When Li₃CuS₈ (Pc, monoclinic) is calculated with r2SCAN, from the optical spectrum, the Drude plasma frequency is 2.06 eV.
We ran HSE06 hybrid DFT on the oxygen self-interstitial in olivine-type dicalcium germanate and found that its (-2/-1) charge transition level above the VBM is 3.26 eV and its (-2/-1) charge transition level below the CBM is 2.23 eV.
When Ti2VB6 (P6/mmm) is calculated with optB88-vdW, the calculated energy band gap is 0.0 eV.
We ran PBEsol with spin–orbit coupling on NiAs-type IrSb and found that its ħω_ph at 50% of cumulative ρ(77 K) is 6.5 meV.